Calculated properties

C25H31O2Rh (P1) by r2SCAN+rVV10 → elastic stiffness constant C45 -0.8 GPa, elastic stiffness constant C46 1.2 GPa, elastic stiffness constant C56 0.8 GPa
Sr2AgAuO4 (C2/m), +1% biaxial strain in the (100) plane, other dimensions held by DFT-HSE06 → mean NN distance 2.153 angstrom, distance from strontium to the closest atom in its first coordination shell 2.562 angstrom, maximum distance from Sr to its first-shell neighbors 2.621 angstrom
MnGaCr4S8 (F-43m) by DFT-r2SCAN → perceptual lightness L* 61, CIE a* -3, yellowness (b*) -3, chroma in the CIE L*a*b* colour space 4
Na2UF6 (P-3) by r2SCAN+U → root-mean-square displacement of Na along one axis at 0 K 0.073 angstrom, root-mean-square displacement of U along one axis at 0 K 0.028 angstrom, root-mean-square displacement of F along one axis at 0 K 0.064 angstrom
C12H30N2O14 (P-1) by r2SCAN+rVV10 → zz component of the N electric-field-gradient tensor in its principal axis system 1.74 ×10²¹ V/m², N-site field-gradient asymmetry parameter 0.06, abs(CQ) for N 0.858 MHz, highest NQR transition frequency for N 0.657 MHz
amorphous Al69La31 oxide by r2SCAN+rVV10 (remark: a learned potential made the glass) → harmonic lattice specific heat CV at 500 K 0.629 J/(g K), harmonic lattice specific heat CV at 600 K 0.656 J/(g K)
Ca2AlGeO6 (Fm-3m) by r2SCAN+rVV10 → bulk modulus 195 GPa
ordered MnCo2Si0.5Ge0.5 (P4/mmm), 1/1 superlattice by DFT (LDA) → net spin moment 1.25 μB per atom